formula	space group	system	functional	remark	result
Sb(0001) in contact with molybdenum disilicide-type WSi2(110)	-	-	r2SCAN+rVV10	-	separation work 1.51 J m⁻²; contact angle θ 0 °; film–substrate separation 2.42 angstrom
triclinic O8Ra3Ti3	P-1, No. 2	-	r2SCAN+U	-	average Bader volume of Ra 24.6 Å^3; average Bader volume of Ti 9.6 Å^3; average Bader volume of O 13.2 Å^3
monoclinic Mo10O30Tl3	C2/m, No. 12	-	r2SCAN+U	-	Tl 6s partial density of states at the Fermi level per eV per Tl atom 0.00; Tl 6p partial density of states at the Fermi level per eV per Tl atom 0.00; Mo 4d partial density of states at the Fermi level per eV per Mo atom 0.034; O 2p partial density of states at the Fermi level per eV per O atom 0.006
triclinic AlGa7O12	P-1, No. 2	fluorine replacing oxygen, 2i site at (0.45, 0.22, 0.44), under the growth conditions most favorable for the defect	r2SCAN with HSE06 band edges	-	energy of formation for net charge +1 with the electron chemical potential at the VBM -2.70 eV; energy of formation for net charge 0 with the electron chemical potential at the VBM 1.65 eV; energy of formation for net charge -1 with the electron chemical potential at the VBM 6.80 eV
triclinic Bi2O21S6	P-1, No. 2	hydrogen interstitial, at the defect's most favorable μ limit	r2SCAN with HSE06 band edges	-	defect formation energy at mid-gap 0.69 eV
tetragonal AsLi2NPu	I4/mcm, No. 140	-	r2SCAN meta-GGA	-	theoretical Eg^dir 0.41 eV; theoretical fundamental gap including spin–orbit effects 0.16 eV
cubic CaIrY (110) surface	F-43m, No. 216	film 11.9 angstroms in thickness	r2SCAN+D3(BJ)-ATM+SOC	doubtful: it includes the strain energy of another functional's geometry	surface energy 1.1 J m⁻²
hexagonal zinc telluride (ZnTe)	P6_3mc, No. 186	-	r2SCAN+rVV10 shifted to the HSE06 gap	-	theoretical energy difference ΔE (absorption onset minus band gap) 0.04 eV; direct absorption edge (α = 10 μm⁻¹) 3.40 eV; absorption coefficient at 589 nm from direct transitions 0.00 per μm; ideal solar cell efficiency for a 0.5 μm thick absorber with direct absorption only 14.4 %
Sb2SSe2	C2/m	at 0.5 GPa	DFT-LDA	doubtful	hole effective mass (harmonic mean over directions) 0.406 m_0
orthorhombic Ca2CdSe4Zn	Amm2, No. 38	-	r2SCAN meta-GGA	-	softest optical mode frequency at q = 0 (negative if unstable) 32.79 1/cm; one-third of the trace of the high-frequency dielectric tensor 4.907; n_avg (long-wavelength limit, mean over directions) 2.215
hexagonal ErZn5	P6/mmm, No. 191	-	SevenNet-l3i5 (machine-learned potential)	-	formation enthalpy -0.3 eV per atom
tetragonal CCoPtSc2	P4/mmm, No. 123	-	r2SCAN meta-GGA	-	L* value 76; redness (a*) -1; b* value 7; C* (CIELAB color) 7
Bi2NiGaO6	R3	(0001) surface, ending in Bi over 3 O, from the bulk band edges	r2SCAN meta-GGA	-	CBM depth below vacuum 3.8 eV
tetragonal AgF6V (102) surface	P4_2/mcm, No. 132	F-terminated, with F and F beneath	r2SCAN meta-GGA	-	Δz of surface F (positive away from the slab center) -0.46 angstrom
rhombohedral CdInSbTe	R3m, No. 160	-	HSE06 + SOC	-	intrinsic Seebeck coefficient at 300 K -596 uV/K; intrinsic Seebeck coefficient at 600 K -339 uV/K; intrinsic Seebeck coefficient at 900 K -231 uV/K
tetragonal Al2LaSi2	P4/mmm, No. 123	-	DFT (PBEsol)	-	mean atomic volume 19 Å^3/atom
B8Co18Fe51P23 amorphous alloy	-	-	r2SCAN meta-GGA	a learned potential made the glass; this method failed its lab check	lattice thermal conductivity at 300 K 0.79 W m⁻¹ K⁻¹
trigonal lead bromide iodide (PbIBr)	P3m1, No. 156	-	r2SCAN+rVV10	-	formation enthalpy -0.9 eV per atom
rhombohedral Ga5N4P	R3m, No. 160	-	DFT (PBEsol)	-	mean atomic volume 13 Å^3/atom
rhombohedral Na4NpSb3Te8	R-3m, No. 166	-	r2SCAN+rVV10	-	E_hull 7 meV/atom; atomisation energy per atom 3.09 eV per atom; mass per unit volume 5.65 g/cm^3; formation energy E_f calculated with spin–orbit coupling (SOC) -0.705 eV per atom
Ca3Ni7B2	R-3m	-	r2SCAN + SOC	The undoped crystal's own electrons and holes change the coefficient by 10 μV/K or more up to 10²¹ per cm³ at 300 K, up to 10²¹ at 600 K and up to 10²¹ at 900 K, and the second set's often at heavier doping and lower temperature too. Those values, of which some even have their sign reversed, hang on the overlap, and on giving electrons and holes the same relaxation time. r2SCAN can close a real gap. HSE06 gives these bands no gap	ni(300 K) 6.4e+20 cm^-3; ni(600 K) 8.4e+20 cm^-3; ni(900 K) 1.2e+21 cm^-3
tetragonal AsBaGePd2 (100) surface	I4/mmm, No. 139	film 4.4 angstroms in thickness	r2SCAN meta-GGA	-	average nearest-neighbor distance ⟨dNN⟩ 2.679 angstrom; film thickness measured between the outermost atomic centers 2.795 angstrom; minimum interatomic distance 2.463 angstrom
VCrWO6	P4_2/mnm, No. 136	random alloy	r2SCAN+U	-	ΔE_mix -0.7 meV/atom; regular-solution coefficient of the mixing energy -0.013 eV per shared site; total spin moment per atom 0.00 μB per atom; mass per unit volume 6.71 g/cm^3; volume expansion relative to Vegard's rule 0.0 %
tetragonal Ge3Ti4V	I4/mcm, No. 140	+2.4% strain applied along the [110] axis	PET-OMAD-S (machine-learned potential)	-	strain energy per atom 6.357 meV/atom; applied uniaxial stress (σ > 0 for tension) 5.510 GPa